Simulation summary

r²SCAN+rVV10 predicts that Na2AgBr3 (Immm) has an electron effective mass of 0.32 m_e.
r²SCAN+rVV10 gives BaCaTe₂ (I4₁/amd) an electron effective mass of 0.40 m_e.
rev-vdW-DF2 predicts that Br₂HLu (P6₃/mmc) has an electron effective mass of 0.75 m_e.
HSE12s+SOC predicts that bismuth orthoniobate (P2/c) (remark: doubtful) has an electron effective mass of 1.41 m_e.
DFT-r2SCAN predicts that CmTeF (P4/nmm) has an electron effective mass of 0.54 m_e.
r²SCAN+rVV10 predicts that Br₃ClPtRb₂ (Amm2) has an electron effective mass of 0.79 m_e.
DFT-r2SCAN predicts that NbO₉P₃ (Cc) has an electron effective mass of 13.00 m_e.
HISS predicts that Br₂CuFeI₂ (C2) has an electron effective mass of 3.34 m_e.
r²SCAN+rVV10 predicts that TlScTe2 (P63/mmc) has an electron effective mass of 0.78 m_e.
r²SCAN+rVV10 gives C₁₁H₁₆Cl₂N₂OPd (C2) an electron effective mass of 4.90 m_e.
DFT-r2SCAN predicts that Li3Dy2TmSe6 (C2/m) has an electron effective mass of 0.44 m_e.
r²SCAN+rVV10 predicts that Se₄SnSr₂ (Ama2) has an electron effective mass of 0.59 m_e.
DFT-HSE06 predicts that Al₅As₆In (C222) (remark: doubtful) has an electron effective mass of 0.32 m_e.
BEEF-vdW gives At₅I₃Pb₄ (Cm) an electron effective mass of 0.31 m_e.
DFT-r2SCAN gives Ge₂HfO₇Pb (C2) an electron effective mass of 1.60 m_e.
r²SCAN+rVV10 gives Tl3Sc3PaSe8 (R-3m) an electron effective mass of 2.90 m_e.
r²SCAN+rVV10 predicts that As₂Cs₃Cu₂K (Pm) has an electron effective mass of 0.43 m_e.
r²SCAN+rVV10 gives BrIK₆O₂ (P4/mmm) an electron effective mass of 0.38 m_e.
DFT-r2SCAN gives Li2CeP2 (P-3m1) an electron effective mass of 24.00 m_e.
DFT-HSE06 predicts that BaOTeZn (P3m1) has an electron effective mass of 0.18 m_e.
DFT-r2SCAN predicts that HfNa₃S₈Y₃ (R-3m) has an electron effective mass of 0.69 m_e.
DFT-r2SCAN predicts that CoInS₃Zr (Cmcm) has an electron effective mass of 0.88 m_e.
N12-SX predicts that AgAl₃As₂Se₂ (P-4m2) has an electron effective mass of 0.17 m_e.
DFT-r2SCAN gives AgClRaS (P4/nmm) an electron effective mass of 0.28 m_e.